## GdInTeSe in No. 160
r2SCAN+rVV10 results
unit-cell volume (hexagonal axes): 373.8 Å³
number of formula units Z: 3